Simulation summary

r2SCAN+rVV10 predicts that Fe3IrSi4Sr4 [Pm] has a nearest-neighbour bond length d(Fe–Si) of 2.36 angstrom, a nearest-neighbour bond length d(Ir–Si) of 2.37 angstrom and a nearest-neighbour bond length d(Sr–Si) of 3.15 angstrom.

r2SCAN predicts that Mg2O8SrV2 [I4_1cd] has a ∂E_g/∂p of 12.4 meV/GPa, a calculated bandgap volume deformation potential α_V of -1.12 eV, a calculated a_V (lowest direct gap) of -1.29 eV and a hydrostatic bulk modulus of 90.4 GPa.

r2SCAN with HSE06 band edges predicts that a-ZrO2 covered by crystalline AlNb, with 4.5 interfacial O atoms per nm² (remark: a learned potential made the glass; doubtful) has a Φ_Bp of 4.063 eV.

r2SCAN gives NaLi3Si6 [Pnma] (at 600 K) a κ_L along a in a single 100 nm grain of 1.2 W/m·K, a lattice thermal conductivity along the b axis within a single 100 nm grain of 1.9 W/m·K and a lattice contribution to the thermal conductivity along c within one grain of size 100 nm of 1.3 W/m·K.

LDA gives AgMgPtZn [F-43m] an E_f of -0.5 eV/atom.

r2SCAN gives V2Fe2Co [Cmc21] a magnetization of 0.59 T and a spin polarization P at the Fermi energy of 1 %.

r2SCAN+U predicts that CrO6VW [P-31c] has a nearest-neighbour bond length d(W–O) of 1.92 angstrom, a nearest-neighbour bond length d(Cr–O) of 1.98 angstrom and a nearest-neighbour bond length d(V–O) of 2.04 angstrom.

HSE12+SOC gives Sc2Sn [P6_3/mmc] a N(E) within ~0.2 eV of E_F of 0.965 states/eV per atom.

r2SCAN gives C2GaW3 [P6_3/mmc] an average volume per atom of 12 Å3/atom.

r2SCAN+rVV10 predicts that AgBiS8Y4 [R3m] has an average self-force constant of Ag of 35 N/m, an average self-force constant of Y of 143 N/m, an average self-force constant of Bi of 119 N/m and an average self-force constant of S of 105 N/m.

r2SCAN with HSE06 band edges gives a substitutional As impurity at the P site (As_P) in MgP2 [P4_32_12] (site 8b at 0.2 0.72 0.44, in the growth that favours it most) a formation energy (E_F = E_g/2) of 0.13 eV.

the RPA on the spins' coupling (on r2SCAN+U's orbitals) gives La2MnNiO6 [P-62c] a FM stabilisation energy in the random-phase approximation (RPA) of -44 meV per magnetic atom.